DFT results

Task: estimate the HSE result for monoclinic Ca2MnTiO6 (P21/c, No. 14).
Answer: theoretical direct band gap 3.15 eV

Task: estimate the r²SCAN result for Se2S (C2).
Answer: theoretical direct band gap 1.92 eV

Task: estimate the HSE result for monoclinic RbK2ZnF6 (P21/c, No. 14).
Answer: theoretical direct band gap 1.17 eV

Task: estimate the HSE result for LuCrO4Cl (C2/m).
Answer: theoretical direct band gap 2.72 eV and theoretical energy gap including spin-orbit interaction 2.39 eV

Q: What does HSE give for C20H12CuN2O4 (P21/c)?
A: The theoretical direct band gap is 3.50 eV.

Q: What does HSE give for cubic BaTa2O6 (Fm-3m, No. 225)?
A: The theoretical direct band gap is 3.68 eV, the density is 7.81 g/cm^3 and the energy above the lowest-energy combination of other phases is 71 meV per atom.
In the lab, BaTa2O6 (hexagonal, P6/mmm) shows a density of 7.65 g/cm³ (experimental density). In the lab, BaTa2O6 (tetragonal, P4/mbm) shows a band gap of 3.8 eV.

Task: estimate the r2SCAN+rVV10 result for hexagonal K6CrP4 (P63mc, No. 186).
Answer: theoretical direct band gap 0.72 eV

Q: What does HSE give for tetragonal Mg2HgCdS4 (I-42m, No. 121)?
A: The theoretical direct band gap is 2.59 eV, the density is 4.21 g/cm^3 and the energy above the lowest-energy combination of other phases is 14 meV per atom.

Q: What does HSE give for rhombohedral Ag2TeBr6 (R-3, No. 148)?
A: The theoretical direct band gap is 2.93 eV, the theoretical energy gap including spin-orbit interaction is 2.52 eV and the theoretical minimum vertical band gap in the presence of SOC is 2.65 eV.

Q: What does HSE give for tetragonal CrAsO4 (I41md, No. 109)?
A: The theoretical direct band gap is 2.46 eV.

Task: estimate the HSE result for triclinic C8H6ClNO4 (P-1, No. 2).
Answer: theoretical direct band gap 4.08 eV and theoretical energy gap including spin-orbit interaction 3.99 eV

Q: What does HSE give for orthorhombic LaYSe3 (Cmcm, No. 63)?
A: The theoretical direct band gap is 1.66 eV and the theoretical energy gap including spin-orbit interaction is 1.11 eV.

Task: estimate the r2SCAN0 result for trigonal Cs3Sb2I9 (P-3m1, No. 164).
Answer: theoretical direct band gap 2.68 eV

Task: estimate the HSE result for monoclinic FrRb5F6 (C2/m, No. 12).
Answer: theoretical direct band gap 7.19 eV, theoretical energy gap including spin-orbit interaction 6.99 eV and theoretical minimum vertical band gap in the presence of SOC 6.99 eV

Q: What does HSE give for alpha-GeTe?
A: The theoretical direct band gap is 0.98 eV.

Q: What does HSE give for orthorhombic Cs2RbMgCl5 (Immm, No. 71)?
A: The theoretical direct band gap is 5.81 eV and the theoretical energy gap including spin-orbit interaction is 5.80 eV.

Q: What does HSE give for monoclinic C6H8CdClO3P (C2/c, No. 15)?
A: The theoretical direct band gap is 4.82 eV and the theoretical energy gap including spin-orbit interaction is 4.68 eV.

Task: estimate the HSE result for rhombohedral NaBa3TaS6 (R-3c, No. 167).
Answer: theoretical direct band gap 2.20 eV, theoretical energy gap including spin-orbit interaction 2.02 eV and theoretical minimum vertical band gap in the presence of SOC 2.02 eV

Task: estimate the HSE result for cubic Zr3SnO4F6 (Fm-3m, No. 225).
Answer: theoretical direct band gap 4.07 eV, theoretical energy gap including spin-orbit interaction 3.28 eV and theoretical minimum vertical band gap in the presence of SOC 4.05 eV

Q: What does HSE give for tetragonal Cu2MgGeTe4 (I-42m, No. 121)?
A: The theoretical direct band gap is 1.01 eV, the density is 5.32 g/cm^3 and the energy above the lowest-energy combination of other phases is 5 meV per atom.

Q: What does HSE give for orthorhombic ZrSnSe4 (Imm2, No. 44)?
A: The theoretical direct band gap is 1.50 eV and the theoretical energy gap including spin-orbit interaction is 1.11 eV.

Task: estimate the r2SCANh result for LaMoO4 (P21/c).
Answer: theoretical direct band gap 1.38 eV, theoretical energy gap including spin-orbit interaction 1.34 eV, density 6.21 g/cm^3 and energy above the lowest-energy combination of other phases 72 meV per atom

Task: estimate the HSE result for triclinic C14H22N8O12 (P-1, No. 2).
Answer: theoretical direct band gap 4.37 eV and theoretical energy gap including spin-orbit interaction 4.37 eV

Q: What does HSE give for chalcopyrite GaAs0.5P0.5 (I-42d, No. 122)?
A: The theoretical direct band gap is 2.06 eV and the theoretical energy gap including spin-orbit interaction is 1.99 eV.
Experiment gives GaAs0.5P0.5 (alloy, F-43m) a smallest direct gap of 2.04 eV (polycrystal, 1e+17 carriers per cm³, 300 K, electroreflectance) and a band gap of 2.05 eV.

Q: What does HSE give for triclinic Fe2P2O7 (P-1, No. 2)?
A: The theoretical direct band gap is 4.24 eV.

Task: estimate the r2SCAN+rVV10 result for triclinic C18H12N2O2 (P-1, No. 2).
Answer: theoretical direct band gap 3.21 eV

Task: estimate the DD-RSH-CAM with spin-orbit coupling result for triclinic Hg7InS6Cl5 (P-1, No. 2) (geometry optimized at the r²SCAN+rVV10 level).
Answer: theoretical direct band gap 3.12 eV

Task: estimate the HSE result for triclinic La6MnBr10 (P-1, No. 2).
Answer: theoretical direct band gap 0.94 eV

Q: What does HSE give for monoclinic CrB2O4 (C2/c, No. 15)?
A: The theoretical direct band gap is 3.36 eV.

Q: What does HSE give for rhombohedral CsNaSn2Sb2 (R-3m, No. 166)?
A: The theoretical direct band gap is 0.60 eV.

Q: What does HSE give for triclinic C17H15BrN2O2 (P-1, No. 2)?
A: The theoretical direct band gap is 3.76 eV and the theoretical energy gap including spin-orbit interaction is 3.76 eV.

Q: What does HSE give for monoclinic ordered GaSb0.2As0.8 (P21, No. 4)?
A: The theoretical direct band gap is 1.28 eV and the theoretical energy gap including spin-orbit interaction is 1.13 eV.